First-principles data

Compound, Space group, Method, Remark, Result
orthorhombic Tl2VBrCl5, No. 44, r2SCAN+U+rVV10 shifted to the HSE06 gap, -, calculated onset energy in excess of the band gap Eg 0.60 eV; photon energy hν at the 10 per micron onset of direct absorption 2.49 eV; α_direct at λ = 589 nm 0.40 per μm; ideal PCE at 0.5 μm absorber thickness (direct transitions only) 13.5 %
α-Rb2Te, No. 62, r2SCAN+rVV10 shifted to the HSE06 gap, -, calculated onset energy in excess of the band gap Eg 0.11 eV; photon energy hν at the 10 per micron onset of direct absorption 3.62 eV; α_direct at λ = 589 nm 0.00 per μm; ideal PCE at 0.5 μm absorber thickness (direct transitions only) 8.7 %
rhombohedral Tl4La3NpS8, No. 166, r2SCAN+rVV10 shifted to the HSE06 gap, -, calculated onset energy in excess of the band gap Eg 0.02 eV; photon energy hν at the 10 per micron onset of direct absorption 2.75 eV; α_direct at λ = 589 nm 0.00 per μm; ideal PCE at 0.5 μm absorber thickness (direct transitions only) 13.4 %
HgTiI3, P-6c2, r2SCAN+U+rVV10 shifted to the HSE06 gap, -, calculated onset energy in excess of the band gap Eg 0.15 eV; photon energy hν at the 10 per micron onset of direct absorption 1.98 eV; α_direct at λ = 589 nm 10 per μm; ideal PCE at 0.5 μm absorber thickness (direct transitions only) 27.3 %
monoclinic Cs2In3Cl5, No. 12, r2SCAN+rVV10 shifted to the HSE06 gap, -, calculated onset energy in excess of the band gap Eg 0.33 eV; α_direct at λ = 589 nm 0.00 per μm; ideal PCE at 0.5 μm absorber thickness (direct transitions only) 13.4 %
VPS4, P-1, r2SCAN+rVV10 shifted to the HSE06 gap, -, calculated onset energy in excess of the band gap Eg 0.27 eV; photon energy hν at the 10 per micron onset of direct absorption 3.59 eV; α_direct at λ = 589 nm 0.00 per μm; ideal PCE at 0.5 μm absorber thickness (direct transitions only) 10.1 %
monoclinic AgPb2Br5, No. 15, r2SCAN shifted to the HSE06 gap + spin-orbit coupling, -, calculated onset energy in excess of the band gap Eg 0.20 eV; photon energy hν at the 10 per micron onset of direct absorption 3.49 eV; α_direct at λ = 589 nm 0.00 per μm; ideal PCE at 0.5 μm absorber thickness (direct transitions only) 10.1 %
Bi2AlS4Br, C2/m, r2SCAN shifted to the HSE06 gap + spin-orbit coupling, -, calculated onset energy in excess of the band gap Eg 0.13 eV; photon energy hν at the 10 per micron onset of direct absorption 2.56 eV; α_direct at λ = 589 nm 0.00 per μm; ideal PCE at 0.5 μm absorber thickness (direct transitions only) 17.6 %
monoclinic CuFe3(PO4)4, No. 6, r2SCAN+U shifted to the HSE06 gap, -, calculated onset energy in excess of the band gap Eg 0.02 eV; photon energy hν at the 10 per micron onset of direct absorption 1.58 eV; α_direct at λ = 589 nm 12 per μm; ideal PCE at 0.5 μm absorber thickness (direct transitions only) 32.8 %
FeTiF6, Immm, r2SCAN+U shifted to the HSE06 gap, -, calculated onset energy in excess of the band gap Eg 0.10 eV; photon energy hν at the 10 per micron onset of direct absorption 2.31 eV; α_direct at λ = 589 nm 0.00 per μm; ideal PCE at 0.5 μm absorber thickness (direct transitions only) 7.5 %
orthorhombic YVPt2Sn2, No. 31, r2SCAN shifted to the HSE06 gap, -, calculated onset energy in excess of the band gap Eg 0.44 eV; photon energy hν at the 10 per micron onset of direct absorption 1.42 eV; α_direct at λ = 589 nm 57 per μm; ideal PCE at 0.5 μm absorber thickness (direct transitions only) 18.7 %
α-CoI2, No. 164, r2SCAN+U+rVV10 shifted to the HSE06 gap, -, calculated onset energy in excess of the band gap Eg 0.23 eV; photon energy hν at the 10 per micron onset of direct absorption 3.33 eV; α_direct at λ = 589 nm 0.00 per μm; ideal PCE at 0.5 μm absorber thickness (direct transitions only) 5.7 %
K3MnN3, C2/m, r2SCAN shifted to the HSE06 gap, -, calculated onset energy in excess of the band gap Eg 0.20 eV; photon energy hν at the 10 per micron onset of direct absorption 2.78 eV; α_direct at λ = 589 nm 0.00 per μm; ideal PCE at 0.5 μm absorber thickness (direct transitions only) 9.9 %
orthorhombic TbErAg2Se4, No. 35, r2SCAN shifted to the HSE06 gap, 4f levels left out, calculated onset energy in excess of the band gap Eg 0.50 eV; photon energy hν at the 10 per micron onset of direct absorption 3.05 eV; α_direct at λ = 589 nm 0.0088 per μm; ideal PCE at 0.5 μm absorber thickness (direct transitions only) 11.6 %
TlNp2Br6, C2/m, r2SCAN+rVV10 shifted to the HSE06 gap, -, calculated onset energy in excess of the band gap Eg 0.07 eV; α_direct at λ = 589 nm 2.5 per μm; ideal PCE at 0.5 μm absorber thickness (direct transitions only) 28.2 %
BiInS2, P21/m, r2SCAN shifted to the HSE06 gap + spin-orbit coupling, -, calculated onset energy in excess of the band gap Eg 0.10 eV; photon energy hν at the 10 per micron onset of direct absorption 1.33 eV; α_direct at λ = 589 nm 26 per μm; ideal PCE at 0.5 μm absorber thickness (direct transitions only) 17.7 %
defect chalcopyrite HgIn2Te4, -, r2SCAN+rVV10 shifted to the HSE06 gap, -, calculated onset energy in excess of the band gap Eg 0.06 eV; photon energy hν at the 10 per micron onset of direct absorption 2.25 eV; α_direct at λ = 589 nm 6.2 per μm; ideal PCE at 0.5 μm absorber thickness (direct transitions only) 30.7 %
monoclinic Tl2TmNpSe4, No. 10, r2SCAN+rVV10 shifted to the HSE06 gap, 4f levels left out, calculated onset energy in excess of the band gap Eg 0.01 eV; α_direct at λ = 589 nm 2.6 per μm; ideal PCE at 0.5 μm absorber thickness (direct transitions only) 26.1 %
triclinic RbSrFe2Br8, No. 1, r2SCAN+U+rVV10 shifted to the HSE06 gap, -, calculated onset energy in excess of the band gap Eg 0.17 eV; photon energy hν at the 10 per micron onset of direct absorption 3.24 eV; α_direct at λ = 589 nm 0.012 per μm; ideal PCE at 0.5 μm absorber thickness (direct transitions only) 14.4 %
CoAsS, Pmn21, r2SCAN shifted to the HSE06 gap, -, calculated onset energy in excess of the band gap Eg 0.99 eV; photon energy hν at the 10 per micron onset of direct absorption 2.12 eV; α_direct at λ = 589 nm 9.1 per μm; ideal PCE at 0.5 μm absorber thickness (direct transitions only) 9.2 %
monoclinic Tl2Y2PaS6, No. 12, r2SCAN+rVV10 shifted to the HSE06 gap, -, calculated onset energy in excess of the band gap Eg 0.04 eV; photon energy hν at the 10 per micron onset of direct absorption 2.20 eV; α_direct at λ = 589 nm 1.9 per μm; ideal PCE at 0.5 μm absorber thickness (direct transitions only) 17.3 %
tetragonal YAuTe2, No. 113, r2SCAN+rVV10 shifted to the HSE06 gap, -, calculated onset energy in excess of the band gap Eg 0.04 eV; photon energy hν at the 10 per micron onset of direct absorption 2.17 eV; α_direct at λ = 589 nm 8.5 per μm; ideal PCE at 0.5 μm absorber thickness (direct transitions only) 24.3 %
orthorhombic ordered Mg0.75Hg0.25Se, No. 31, r2SCAN+rVV10 shifted to the HSE06 gap, -, calculated onset energy in excess of the band gap Eg 0.04 eV; photon energy hν at the 10 per micron onset of direct absorption 3.40 eV; α_direct at λ = 589 nm 0.00 per μm; ideal PCE at 0.5 μm absorber thickness (direct transitions only) 10.3 %
monoclinic Rb2LiNp2Se6, No. 12, r2SCAN+rVV10 shifted to the HSE06 gap, -, calculated onset energy in excess of the band gap Eg 0.00 eV
tetragonal In3IBr2, No. 139, r2SCAN+rVV10 shifted to the HSE06 gap, -, calculated onset energy in excess of the band gap Eg 0.14 eV; photon energy hν at the 10 per micron onset of direct absorption 2.51 eV; α_direct at λ = 589 nm 3.7 per μm; ideal PCE at 0.5 μm absorber thickness (direct transitions only) 26.9 %
monoclinic CuCo3(PO4)4, No. 6, r2SCAN+U shifted to the HSE06 gap, -, calculated onset energy in excess of the band gap Eg 0.07 eV; α_direct at λ = 589 nm 6.8 per μm; ideal PCE at 0.5 μm absorber thickness (direct transitions only) 27.9 %
monoclinic K2AcNpTe4, No. 10, r2SCAN+rVV10 shifted to the HSE06 gap, -, calculated onset energy in excess of the band gap Eg 0.34 eV; photon energy hν at the 10 per micron onset of direct absorption 2.63 eV; α_direct at λ = 589 nm 0.55 per μm; ideal PCE at 0.5 μm absorber thickness (direct transitions only) 17.0 %
monoclinic RbAuInCl6, No. 5, r2SCAN+rVV10 shifted to the HSE06 gap, -, calculated onset energy in excess of the band gap Eg 0.10 eV; photon energy hν at the 10 per micron onset of direct absorption 3.50 eV; α_direct at λ = 589 nm 0.00 per μm; ideal PCE at 0.5 μm absorber thickness (direct transitions only) 5.4 %
tetragonal K2Zn6O7, No. 136, r2SCAN shifted to the HSE06 gap, -, calculated onset energy in excess of the band gap Eg 0.14 eV; photon energy hν at the 10 per micron onset of direct absorption 3.84 eV; α_direct at λ = 589 nm 0.00 per μm; ideal PCE at 0.5 μm absorber thickness (direct transitions only) 8.2 %
hexagonal Po2Se, No. 186, r2SCAN+rVV10 shifted to the HSE06 gap, -, calculated onset energy in excess of the band gap Eg 0.30 eV; photon energy hν at the 10 per micron onset of direct absorption 1.18 eV; α_direct at λ = 589 nm 120 per μm; ideal PCE at 0.5 μm absorber thickness (direct transitions only) 18.3 %
LiTlCaO3, P21/m, r2SCAN shifted to the HSE06 gap, -, calculated onset energy in excess of the band gap Eg 0.40 eV; photon energy hν at the 10 per micron onset of direct absorption 3.51 eV; α_direct at λ = 589 nm 0.00 per μm; ideal PCE at 0.5 μm absorber thickness (direct transitions only) 6.5 %
rhombohedral Pb2PoI2, No. 166, r2SCAN+rVV10 shifted to the HSE06 gap, -, calculated onset energy in excess of the band gap Eg 0.39 eV; photon energy hν at the 10 per micron onset of direct absorption 2.44 eV; α_direct at λ = 589 nm 1.0 per μm; ideal PCE at 0.5 μm absorber thickness (direct transitions only) 19.3 %